Calculated properties

Calculations on Te$_{I}$ in PbIBr (Pnma, #62) with r2SCAN+rVV10 with HSE06 band edges (remark: further charges may be stable) yield a unpaired electrons (charge +3) of 0.00, a unpaired electrons (charge 0) of 1 and a unpaired electrons (charge -1) of 0.00.